First-principles data

DFT-r2SCAN predicts that CrCu3 in Fm-3m (remark: not the ground state) has a unit cell volume of 199.3 Å³ and a number of atoms in the cell of 16.
DFT-PBEsol gives Li₄Rh₂MgPb in R3m a unit cell volume (hexagonal axes) of 366.6 Å³ and a number of formula units Z of 3.
SevenNet-0 (machine-learned potential) gives La₆AsP₃Se₂ in C2 a unit cell volume (Z = 2) of 680.1 Å³ and a volume per atom of 28.34 Å³.
r2SCAN+rVV10 gives RbAuBr₂Cl in C2/m a unit cell volume of 616.4 Å³ and a number of formula units Z of 4.
DFT-PBEsol predicts that strontium zinc oxide in Pnma (remark: doubtful: this method may have relaxed the cell to another structure than the given one) has a unit cell volume of 209.1 Å³, a number of formula units Z of 4 and a volume per atom of 13.07 Å³.
DFT-r2SCAN gives Ag₂B₂S₂TeSe in C2 a unit cell volume of 296.4 Å³ and a number of formula units Z of 2.
DFT-HSE06 predicts that RbNaCuP in P2₁/m has a unit cell volume of 214.0 Å³ and a number of formula units Z of 2.
DFT-r2SCAN predicts that LaInWO₆ in P3̄1c has a unit cell volume of 257.2 Å³ and a number of formula units Z of 2.
DFT-PBEsol predicts that SiGe₂N₄ in P2₁/m has a unit cell volume (Z = 2) of 166.0 Å³.
DFT-PBE predicts that InGaTe3 in Cc has a unit cell volume of 706.5 Å³ and a number of atoms in the cell of 20.
PET-OMAD-S (machine-learned potential) predicts that vacancy-ordered double perovskite rubidium hexachlorotellurate has a unit cell volume of 1066 Å³ and a number of atoms in the cell of 36.
DFT-r2SCAN gives CsFeInH6 in P312 a unit cell volume (Z = 1) of 119.6 Å³.
DFT-PBEsol gives LuNiGa₅ in P4/mmm a unit cell volume of 114.4 Å³, a number of formula units Z of 1 and a volume per atom of 16.34 Å³.
WC predicts that VNi₂Zn in P4/mmm has a unit cell volume of 45.92 Å³, a number of formula units Z of 1 and a volume per atom of 11.48 Å³.
DFT-r2SCAN gives NiMo6Se8 in P1 a unit cell volume of 312.9 Å³, a number of formula units Z of 1 and a volume per atom of 20.86 Å³.
PET-OMat-S (machine-learned potential) predicts that DyRuAsO in P4/nmm has a unit cell volume of 131.8 Å³, a number of formula units Z of 2 and a volume per atom of 16.48 Å³.
DFT-HSE06 gives Ba₂CdBi₂ in Cmc2₁ a unit cell volume (20 atoms) of 804.6 Å³ and a volume per atom of 40.23 Å³.
DFT-r2SCAN predicts that KEuSiS₄ in P2₁/m has a unit cell volume (Z = 2) of 354.1 Å³.
rev-vdW-DF2 predicts that Ge₂V₂Te₅ in P3̄m1 has a unit cell volume of 231.8 Å³ and a number of atoms in the cell of 9.
DFT-r2SCAN predicts that Co in Fm-3m has a unit cell volume of 43.36 Å³ and a number of atoms in the cell of 4.
DFT-PBE predicts that CdMgHg₂STe₃ in Pm has a unit cell volume (8 atoms) of 266.5 Å³.
DFT-r2SCAN predicts that AuAlSe₂ in I4̄2d has a unit cell volume (16 atoms) of 387.4 Å³.
DFT-r2SCAN gives CdHgZn₃S₅ in Pm a unit cell volume of 437.9 Å³ and a number of formula units Z of 2.
DFT-r2SCAN predicts that PtTi₃N₂ in P6₃/mmc has a unit cell volume (12 atoms) of 139.7 Å³.
DFT-r2SCAN predicts that LuAsO4 in P21/c has a unit cell volume (24 atoms) of 258.4 Å³.
DFT-r2SCAN gives Hf3TaPd5 in P4/nmm a unit cell volume (Z = 2) of 311.0 Å³.
r2SCAN+rVV10 gives C₁₂H₁₅Cl₂O₄P in P2₁ a unit cell volume (68 atoms) of 693.6 Å³.
r2SCAN+rVV10 gives alacranite (As8S9) in P2/c a unit cell volume of 855.8 Å³ and a number of atoms in the cell of 34.
DFT-PBEsol gives NbWO₅ in Pmc2₁ a unit cell volume (Z = 2) of 243.0 Å³.
MS2 predicts that RbBa₂P₅O₁₅ in Pc has a unit cell volume (Z = 2) of 697.8 Å³.
DFT-PBEsol gives Be₄Te₃Se in Amm2 a unit cell volume of 347.3 Å³ and a number of formula units Z of 2.
DFT-r2SCAN gives La₂Ni₄CuGe₃ in P4̄m2 a unit cell volume (Z = 1) of 168.2 Å³.